Calculated properties

formula	symmetry	method	remark	result
NiSi3As	P-3m1	r2SCAN meta-GGA	-	volume of the conventional unit cell (40 atoms) 699.6 Å³; volume per atom 17.49 Å³
dhcp aluminum	-	DFT (PBEsol)	-	volume of the conventional unit cell 65.00 Å³; number of atoms in the cell 4
MnHAsO3	P-31m	r²SCAN+U+rVV10	-	volume of the conventional unit cell 1043 Å³; number of atoms in the cell 72
SrZnOsO4	I4mm	revPBE	-	volume of the conventional unit cell 189.7 Å³; number of atoms in the cell 14
CsKHCl	P4mm	SevenNet-l3i5 (machine-learned potential)	-	volume of the conventional unit cell (4 atoms) 136.3 Å³
MnSbO4	Cm	r²SCAN+U	-	volume of the conventional unit cell 592.8 Å³; number of formula units Z 8; volume per atom 12.35 Å³
Li4Sr3SnGeN6	Cm	MACE-MPA-0 (machine-learned potential)	-	volume of the conventional unit cell (30 atoms) 419.0 Å³; volume per atom 13.97 Å³
Ba2SrSi6	P-3m1	PET-OMAD-S (machine-learned potential)	-	volume of the conventional unit cell 214.8 Å³; number of atoms in the cell 9
K2AgNp2Se6	P-1	r²SCAN+rVV10	-	volume of the conventional unit cell 335.7 Å³; number of formula units Z 1
Sn2Sb2SeTe4	Cm	r2SCAN meta-GGA	-	volume of the conventional unit cell (18 atoms) 600.9 Å³
Ba2TiNbS6	P-3m1	r²SCAN+rVV10	-	volume of the conventional unit cell (10 atoms) 230.2 Å³
Zn2Sn2As2PSb	P1	DFT (PBEsol)	-	volume of the conventional unit cell 205.7 Å³; number of atoms in the cell 8
C12H13NO3	P21	r²SCAN+rVV10	-	volume of the conventional unit cell 505.8 Å³; number of formula units Z 2; volume per atom 8.720 Å³
thorianite (thoria)	-	r²SCAN+D4	-	volume of the conventional unit cell 174.7 Å³; number of atoms in the cell 12
ordered AlTe0.5Se0.5	P-6m2	PBE+D3(BJ)	-	volume of the conventional unit cell (8 atoms) 219.5 Å³; volume per atom 27.43 Å³
SrCdAsI	R-3m	PET-OMat-S+D3(BJ) (machine-learned potential)	-	volume of the conventional unit cell (hexagonal axes, Z = 6) 765.9 Å³; volume per atom 31.91 Å³
Hf4FeNi	P4/mmm	r2SCAN meta-GGA	-	volume of the conventional unit cell 105.4 Å³; number of atoms in the cell 6
LaCoAuGa2	P4/nmm	r2SCAN meta-GGA	-	volume of the conventional unit cell (10 atoms) 189.3 Å³
Mg2Pb2SSe3	P3m1	DFT-LDA	-	volume of the conventional unit cell 235.8 Å³; number of formula units Z 1; volume per atom 29.48 Å³
Ga3InAsSb2P	Pm	HSEsol	doubtful: the cell isn't fully relaxed	volume of the conventional unit cell 205.8 Å³; number of formula units Z 1
3C-SiC	F-43m	r2SCAN meta-GGA	-	volume of the conventional unit cell 83.08 Å³; number of formula units Z 4
Zn3InScO6	R3m	r2SCAN meta-GGA	-	volume of the conventional unit cell (hexagonal axes, 33 atoms) 414.6 Å³
BaMgO2	P3121	rigid-ion Morse (force field)	-	volume of the conventional unit cell 208.9 Å³; number of formula units Z 3
Ga4Se3Te3	Pm	DFT (PBEsol)	-	volume of the conventional unit cell 560.7 Å³; number of formula units Z 2